First-principles data

r²SCAN+rVV10 gives ThSe2(001) [Pnma] (Se-terminated, with Th beneath, from the bulk band edges) a CBM depth below vacuum of 3.90 eV.
r²SCAN with HSE06 band edges predicts that tungsten at the antimony position in ZnSb2O6 [P4_2/mnm] (remark: further charges may be stable) has a zero-phonon line energy E_ZPL for capture of a hole by the defect with charge 0 of 2.57 eV, a Franck-Condon shift dFC for capture of a hole by a center of charge 0 of 0.75 eV, an average phonon energy ⟨ħω⟩ for hole trapping at a defect of charge 0 of 71 meV, a Huang–Rhys factor S (lower bound, hole capture, q = 0) of 10.6, a classical activation barrier to radiationless hole capture at a centre of charge 0 of 1.10 eV and a peak photon energy emitted if hole capture by the 0 charge state is radiative of 1.82 eV.
DFT (PBEsol) predicts that CaPdP [P63/mmc] (+2% biaxial strain in the (10-10) plane) has a density of states within about 0.2 eV of the Fermi energy of 0.594 states/eV per atom, a ΔE vs. the undeformed cell of 6.505 meV atom⁻¹ and a mean in-plane stress σ∥ (positive = tensile) of 2.641 GPa.
r²SCAN+rVV10 gives AuSBr [P2_1/c] a mh* (DOS) of 4.4 m₀, an effective density of states at the valence band edge at 300 K of 2.3e+20 per cm³ and an energy spacing of the two uppermost valence bands of 0.00 eV.
r²SCAN with HSE06 band edges gives As on Ge's site in Sr3GeO5 [P4/ncc] a free-to-bound emission linewidth at 300 K (hole capture in charge state -1) of 0.69 eV.
r²SCAN + spin-orbit coupling predicts that holes in the valence band of C6H6KNaO7 [P-1] has a thermoelectric power at 900 K and a carrier density of 1e+18 cm⁻³ of 792 μV K⁻¹, a thermoelectric power at 900 K and a carrier density of 1e+19 cm⁻³ of 594 μV K⁻¹, a thermoelectric power at 900 K and a carrier density of 1e+20 cm⁻³ of 395 μV K⁻¹ and a thermoelectric power at 900 K and a carrier density of 1e+21 cm⁻³ of 194 μV K⁻¹.
PET-OMAD-S+D3(BJ) (machine-learned potential) gives Ba3Mg2As4 [C2/m] (at 1.5 GPa) a lowest zone-centre optic mode frequency (negative when imaginary) of 75.12 cm-1.
r²SCAN+rVV10 gives C2H12FeN10O6 [P-1] a percentage of solar radiation absorbed by an opaque slab of 88 %, a T_lum (film thickness 10 nm) of 94 %, a hyperbolic spectral bandwidth Δ(ħω) of 0.53 eV and an average interband dielectric loss factor ε″ over the 800–2500 nm band of 0.08.
r²SCAN+U+rVV10 gives FeRu2(CO)6Cl6·3H2O [P-1] a calculated band-gap energy of 2.65 eV.
r²SCAN+rVV10 with HSE06 band edges predicts that a vacant indium site in ordered In0.25Al0.75Sb [P-43m] has a (0/-1) acceptor level above the valence band of 0.30 eV, a (0/-1) acceptor level below the conduction band of 1.20 eV, a (-1/-2) double acceptor level above the valence band of 0.63 eV, a (-1/-2) double acceptor level below the conduction band of 0.87 eV, a (-2/-3) triple acceptor level above the valence band of 0.89 eV and a (-2/-3) triple acceptor level below the conduction band of 0.62 eV.
HSE06 hybrid DFT predicts that Li3LuI6 [C2] has a calculated band-gap energy of 4.34 eV.
r²SCAN+rVV10 gives amorphous Ti45Hf34Nb21 oxide (remark: a learned potential made the glass) a material density of 6.062 g/cm3, a Young's modulus (Y) of 121.541 GPa, a mean number of nearest neighbours around a cation of 5.995, an average nearest-neighbor bond length of 2.015 Å and a formation energy E_f of -3.341 eV atom⁻¹.
r2SCAN meta-GGA gives CaBiGaB2O7 [Cmm2] an E above hull of 2 meV atom⁻¹, an E_coh of 5.71 eV atom⁻¹, a D_calc of 5.70 g/cm3 and a spin-orbit-corrected formation energy per atom of -2.378 eV atom⁻¹.
r²SCAN+rVV10 predicts that P3121 GeO2(10-10) on Pnma LaBO3(011) has a smallest cross-interface atomic separation of 1.76 Å and an interfacial dipole shift of 1.94 eV.
r2SCAN meta-GGA predicts that ZrFeCoGe2 [I-4m2] has a mean Fe spin moment together with the spin it induces in its surroundings of 2.85 μB and a mean Co spin moment together with the spin it induces in its surroundings of 1.31 μB.
G0W0@r²SCAN predicts that V2O5 [F-43m] has a calculated lowest direct energy gap at the G0W0 level including spin–orbit interaction of 1.84 eV and a calculated energy difference between the lowest direct and fundamental quasiparticle gaps (G₀W₀ including spin–orbit coupling) of 0.19 eV.